Calculated properties

With r2SCAN+rVV10, we obtain for Sr3P4 in Fdd2, no. 43 (300 K) a cubic forces at classical thermal displacements percent of harmonic of 21, a four phonon percent of heat carrying phonons scattering of 6 and a tunnelling percent of conductivity of 6.
With r2SCAN+U, we obtain for CaV(BO3)2 in P-1, no. 2 (600 K) a lattice thermal conductivity within one 100 nm grain (a) of 4.8 W/(m K), a lattice thermal conductivity within one 100 nm grain (b) of 4.8 W/(m K) and a lattice thermal conductivity within one 100 nm grain (c) of 2.8 W/(m K).